Computed values

Ba₂PaO₄ (Pbam) by DFT-r2SCAN => magnitude of the spin contribution to the protactinium magnetic moment in the presence of SOC 0.20 μB, total ms (with SOC) 0.98 μB per formula unit